crystal & theory & refractive index in r2SCAN & birefringence in r2SCAN \\
\hline
baddeleyite-type ScOF & r2SCAN, on the structure from r2SCAN, of the electrons alone, at long wavelengths & 1.873 & 0.181 \\